DFT-PBEsol gives K2TeSe3 (#9) a volume of the unit cell of 798.6 Å³ and a number of atoms in the cell of 24.